First-principles data

## Ti6PdAl3 (P21/m), neutral Pd monovacancy (V_Pd), Pd-rich chemical potentials
r2SCAN meta-GGA results
unrelaxed formation energy: 3.06 eV
change of net moment: 1.3 μB

## CoPt3Se8 (R-3m)
r2SCAN+rVV10 results
bulk modulus: 54 GPa

## ordered InAs0.5P0.5 (P-4m2)
strained cells' stresses (r2SCAN+rVV10) results
longitudinal modulus, as AMSET was given it: 107 GPa

## Mg6Zn2NiO9 (P-3m1)
r2SCAN meta-GGA results
formation energy: -2.4 eV/atom

## Hf5ZnSb3 (P63/mcm)
r2SCAN meta-GGA results
states at the Fermi level: 0.41 per eV per atom

## beta-TeO2, at 6 GPa
rev-vdW-DF2 results
mean electron effective mass: 0.47 m_e

## monoclinic Rb2KYF6
r2SCAN meta-GGA results
mean Bader basin volume (Rb): 27.1 Å³
mean Bader basin volume (K): 19.2 Å³
mean Bader basin volume (Y): 12.3 Å³
mean Bader basin volume (F): 18.5 Å³

## ordered Ba0.625Sr0.375 (Cmmm)
r2SCAN meta-GGA results
nearest neighbours (Ba–Sr): 4.33 Å
nearest neighbours (Ba–Ba): 4.35 Å

## Cs2Hg6S7 (P42nm)
r2SCAN+rVV10 results
mean Bader charge (Cs): 0.82 e
mean Bader charge (Hg): 0.54 e
mean Bader charge (S): -0.70 e

## monoclinic FeAsO4
r2SCAN+U results
electrons per atom (filled shells, O 2p): 5.1
band centre from the valence band top (filled shells, O 2p): -2.48 eV

## Zr2VB4 (Immm), under biaxial strain of +1.2% in the (001) plane
PET-OMAD-S (machine-learned potential) results
lowest optical phonon at the zone centre (negative if imaginary): 172.3 cm⁻¹

## Hf2CuGa (Amm2)
DFT (PBEsol) results
lowest optical phonon at the zone centre (negative if imaginary): 103.2 cm⁻¹

## AgCuIn2Te2S2 (Fmm2)
PET-MAD-S 1.6 (machine-learned potential) results
formation energy: -0.5 eV/atom

## Sc3Cu2Au (P4/mmm)
r2SCAN meta-GGA results
reflectance (450 nm): 28 %
reflectance (550 nm): 35 %
reflectance (633 nm): 49 %
reflectance (650 nm): 51 %

## orthorhombic perovskite KMnF3 (Pnma)
r2SCAN+U results
field gradient Vzz (K): -0.79 ×10²¹ V/m²
field gradient's asymmetry (K): 0.94
quadrupole coupling size (K): 1.15 MHz
highest NQR line (K): 0.654 MHz
field gradient Vzz (Mn): 0.172 ×10²¹ V/m²
field gradient's asymmetry (Mn): 0.80

## ordered Sn2ZnSe2.5Te0.5 (P3m1), with the lattice vectors of Hg4Zn2Se5Te
r2SCAN meta-GGA results
density of states within about 0.4 eV of the Fermi level: 0.220 states/eV per atom

## ZrSn2O6 (P42/mnm), temperature: 300
r2SCAN meta-GGA results
lattice thermal conductivity in its best direction at 300 K by the Boltzmann equation in r2SCAN: 29.67 W/(m K)
mean lattice thermal conductivity with one isotope of each element at 300 K by the Boltzmann equation in r2SCAN: 26.01 W/(m K)
share of the heat-carrying phonons' scattering that is by four-phonon collisions at 300 K by the Boltzmann equation in r2SCAN: 4.0 %
free path beyond which half of the heat is carried at 300 K by the Boltzmann equation in r2SCAN: 79.0 nm
lattice thermal conductivity along a at 300 K by the Boltzmann equation in r2SCAN: 22.76 W/(m K)
lattice thermal conductivity along b at 300 K by the Boltzmann equation in r2SCAN: 22.76 W/(m K)

## Ru2Te3 (R-3)
DFT (PBEsol) results
density: 8.876 g/cm³
mean distance to the nearest neighbour: 2.618 Å
lattice constant a: 6.815 Å
lattice constant c: 16.32 Å
mean distance from the Ru site to its first shell of neighbours: 2.671 Å

## YScIrO6 (P-31c), at T = 600 K
r2SCAN meta-GGA results
lattice thermal conductivity within one 100 nm grain (a): 2.9 W/(m K)
lattice thermal conductivity within one 100 nm grain (b): 2.9 W/(m K)
lattice thermal conductivity within one 100 nm grain (c): 2.3 W/(m K)

## Rb2MnU3O11 (R-3c)
r2SCAN+U shifted to the HSE06 gap results
onset of direct absorption at 1 per μm: 3.09 eV
computed onset above band gap: 0.00 eV
onset of direct absorption at 10 per μm: 3.62 eV
direct absorption at 589 nm: 0.00 per μm
efficiency of an ideal solar cell 0.5 μm thick by direct absorption: 3.5 %

## TlYZnSe3 (Cmcm)
r2SCAN+rVV10 results
energy above hull: 31 meV/atom
cohesive energy: 4.06 eV/atom
density: 6.22 g/cm³
formation energy with spin-orbit coupling: -1.290 eV/atom

## ordered Hf0.5Zr1.5Zn (P4/mmm)
r2SCAN meta-GGA results
nearest neighbours (Zr–Zn): 2.89 Å
nearest neighbours (Hf–Zr): 3.15 Å

## monolayer LaOCl stacked on monolayer Cu2WS4
HSE06 with r2SCAN's spin-orbit shift results
computed lower sheet's gap: 2.48 eV
computed upper sheet's gap: 5.90 eV

## PuF5 (I4/m)
r2SCAN+rVV10 results
mean on site force constant (Pu): 621 N/m
mean on site force constant (F): 124 N/m